Calculated properties

At the r2SCAN meta-GGA level, rhombohedral CoSbS2 in R-3m shows a shear modulus of 29.8 GPa, a Young's modulus of 80.9 GPa, a Poisson ratio of 0.36, a density of 5.37 g/cm³, a hydrostatic bulk modulus of 94.6 GPa and a universal anisotropy index of 5.7.
According to r2SCAN+rVV10, monoclinic Rb3InS3 in C2/m has a shear modulus of 8.3 GPa, a Young's modulus of 22.1 GPa, a Poisson ratio of 0.33, a density of 3.34 g/cm³, a hydrostatic bulk modulus of 21.2 GPa and a universal anisotropy index of 2.2.
According to r2SCAN+rVV10, orthorhombic PuTe3 in Cmcm has a shear modulus of 24.0 GPa, a Young's modulus of 61.1 GPa, a Poisson ratio of 0.27, a density of 8.54 g/cm³, a hydrostatic bulk modulus of 39.3 GPa and a universal anisotropy index of 2.0.
At the r2SCAN meta-GGA level, tetragonal HfTi2Pd4Sb4 in I-42m shows a shear modulus of 41.7 GPa, a Young's modulus of 112 GPa, a Poisson ratio of 0.34, a density of 8.27 g/cm³, a hydrostatic bulk modulus of 116 GPa and a universal anisotropy index of 0.42.
According to r2SCAN meta-GGA, Y2NiAl4Ge2 in I4/mmm has a shear modulus of 67.2 GPa, a Young's modulus of 164 GPa, a Poisson ratio of 0.22, a density of 4.93 g/cm³, a hydrostatic bulk modulus of 96.9 GPa and a universal anisotropy index of 0.07.
According to r2SCAN meta-GGA, orthorhombic BaLu2O4 in Pnma has a shear modulus of 71 GPa and a Young's modulus of 181 GPa.
According to r2SCAN meta-GGA, tetragonal WMo4Si3 in I4/mcm has a shear modulus of 133 GPa, a Young's modulus of 342 GPa, a Poisson ratio of 0.28, a density of 9.48 g/cm³, a hydrostatic bulk modulus of 261 GPa and a universal anisotropy index of 0.11.
At the r2SCAN meta-GGA level, Y2CoRuAl in Imm2 shows a shear modulus of 36.6 GPa, a Young's modulus of 97.3 GPa, a Poisson ratio of 0.33, a density of 6.21 g/cm³, a hydrostatic bulk modulus of 92.7 GPa and a universal anisotropy index of 0.42.
According to r2SCAN meta-GGA, hexagonal LaRh2Al3 in P6/mmm has a shear modulus of 55 GPa and a Young's modulus of 144 GPa.
At the r2SCAN meta-GGA level, Tl2Ru2O7 in Fd-3m shows a shear modulus of 82 GPa and a Young's modulus of 212 GPa.
At the r2SCAN meta-GGA level, tetragonal LaMnRhGe2 in I-4m2 shows a shear modulus of 61.0 GPa, a Young's modulus of 154 GPa, a Poisson ratio of 0.26, a density of 7.75 g/cm³, a hydrostatic bulk modulus of 107 GPa and a universal anisotropy index of 0.12.
At the r2SCAN meta-GGA level, orthorhombic Y2Cu2Si3 in Cmcm shows a shear modulus of 79.8 GPa, a Young's modulus of 194 GPa, a Poisson ratio of 0.21, a density of 5.38 g/cm³, a hydrostatic bulk modulus of 113 GPa and a universal anisotropy index of 0.10.